DFT results

Calculations on V3Mn2ReCo3Pt3 [P-1] (-0.75% (100) biaxial strain) with PBEsol+DMFT yield a Sommerfeld constant of 93.58 mJ/(mol K²).
With PBEsol+DMFT, we obtain for the (001) surface plane of Ti5MoMn6 [Immm] (t_film = 18.7 Å) a Sommerfeld constant of 48.23 mJ/(mol K²).
Calculations on Ba4CuAgAu2O8 [I4/mmm] (at 2.5 GPa) with PBEsol+DMFT yield a Sommerfeld constant of 30.06 mJ/(mol K²).
With PBEsol+DMFT, we obtain for IrCo2Ni8 [C2/m] (uniaxial strain ε = -3% along [010]) a Sommerfeld constant of 157.4 mJ/(mol K²).
Calculations on LaCoZn [P-6m2] with PBEsol+DMFT yield a Sommerfeld constant of 9.177 mJ/(mol K²).
Calculations on triiron boride (Fe3B) [Pnma] (+2% (010) biaxial strain) with PBEsol+DMFT yield a Sommerfeld constant of 54.52 mJ/(mol K²).
With PBEsol+DMFT, we obtain for TaNi2Ge3 [P4/mmm] a Sommerfeld constant of 6.636 mJ/(mol K²).
With PBEsol+DMFT, we obtain for Co2ZnSn [Fm-3m] (+0.8% (110) biaxial strain) a Sommerfeld constant of 14.796 mJ/(mol K²).
Calculations on B2 CoGa [Pm-3m] with PBEsol+DMFT yield a Sommerfeld constant of 3.728 mJ/(mol K²).
With PBEsol+DMFT, we obtain for a (100) slab of Pt4In (around 9 Å thick, {310} surface in the parent cubic setting, substitutional Ni on the outermost Pt sites) a Sommerfeld constant of 19.560 mJ/(mol K²).
Calculations on Mg2RuIrZn2 [Cm] (superlattice with 2/2 periodicity) with PBEsol+DMFT yield a Sommerfeld constant of 15.834 mJ/(mol K²).
Calculations on Ti3Ir2Ga3 [P-62m] with PBEsol+DMFT yield a Sommerfeld constant of 7.112 mJ/(mol K²).
Calculations on CsCl-type CoSi [Pm-3m] (+6.75% shear strain between [001] and [110]) with PBEsol+DMFT yield a Sommerfeld constant of 6.678 mJ/(mol K²). In the lab, unstrained CoSi (B20, P213) shows a Sommerfeld coefficient of 1.1 mJ/(mol K²).
Calculations on Co6CuAg2Al6 [Fmmm] with PBEsol+DMFT yield a Sommerfeld constant of 99.54 mJ/(mol K²).
Calculations on Co4Al3GaGe4 [I4mm] with PBEsol+DMFT yield a Sommerfeld constant of 24.74 mJ/(mol K²).
With PBEsol+DMFT, we obtain for ZrV2S [Cmcm] (on the lattice of ZrTi2S) a Sommerfeld constant of 6.508 mJ/(mol K²).
With PBEsol+DMFT, we obtain for Co2Pt4AuCu [P4mm] (+3% (110) biaxial strain) a Sommerfeld constant of 120.40 mJ/(mol K²).
Calculations on Cr3NiP4 [P-1] with PBEsol+DMFT (remark: not the ground state) yield a Sommerfeld constant of 34.352 mJ/(mol K²).
With PBEsol+DMFT, we obtain for Nb3Te4 [P6_3/m] a Sommerfeld constant of 11.753 mJ/(mol K²). In experiments on it, the Sommerfeld coefficient is 18.69 mJ/(mol K²).
With PBEsol+DMFT, we obtain for TiInSeS [R3m] a Sommerfeld constant of 6.780 mJ/(mol K²).
Calculations on the (10-10) surface plane of Mg3Rh2NiIn3 [P-62m] (t_film = 6.5 Å) with PBEsol+DMFT yield a Sommerfeld constant of 12.888 mJ/(mol K²).
With PBEsol+DMFT, we obtain for NbVSb4 [Cm] a Sommerfeld constant of 2.772 mJ/(mol K²).
Calculations on the (001) surface of HfZr2Ti2N5 [Immm] (15.6 Å film) with PBEsol+DMFT yield a Sommerfeld constant of 13.14 mJ/(mol K²).
With PBEsol+DMFT, we obtain for Ni3SnN [Pm-3m] a Sommerfeld constant of 11.960 mJ/(mol K²).
With PBEsol+DMFT, we obtain for BaLuCuNiO5 [P4mm] a Sommerfeld constant of 32.967 mJ/(mol K²).
With PBEsol+DMFT, we obtain for the (110) surface of RuIrCuAl [P4mm] (4.0 Å film) a Sommerfeld constant of 10.068 mJ/(mol K²).
Calculations on VW2GeSi5 [Fmm2] with PBEsol+DMFT yield a Sommerfeld constant of 8.064 mJ/(mol K²).
Calculations on the (110) surface plane of HfFePtAl [F-43m] (t_film = 4.4 Å) with PBEsol+DMFT yield a Sommerfeld constant of 14.876 mJ/(mol K²).
Calculations on Ta2NbW5 [Fmmm] with PBEsol+DMFT yield a Sommerfeld constant of 7.792 mJ/(mol K²).
With PBEsol+DMFT, we obtain for Ta2Mn3Al [Cmmm] a Sommerfeld constant of 34.350 mJ/(mol K²).
With PBEsol+DMFT, we obtain for CuVO3 [Im-3] (-3% biaxial strain in the (001) plane) a Sommerfeld constant of 23.025 mJ/(mol K²).
With PBEsol+DMFT, we obtain for MoPt2-type VPt2 (-1.5% (010) biaxial strain) a Sommerfeld constant of 5.670 mJ/(mol K²).